a thermal average over PBEsol's bands (fitted to HSE06's, with spin-orbit coupling) predicts that SrCu2O2 (#141) (carriers: both) has a m*_cond (electrons, HSE06 bands) of 0.372 mₑ.